When Te vacancy in MgTe [F-43m] (in the growth that favours it most) is calculated with r²SCAN+rVV10 with HSE06 band edges (remark: further charges may be stable), the formation energy with Fermi level at valence band top (charge +2) is -1.23 eV, the formation energy with Fermi level at valence band top (charge +1) is 0.47 eV, the formation energy with Fermi level at valence band top (charge 0) is 2.00 eV, the formation energy with Fermi level at valence band top (charge -1) is 4.86 eV, the formation energy with Fermi level at valence band top (charge -2) is 8.32 eV and the formation energy with Fermi level at valence band top (charge -3) is 12.39 eV.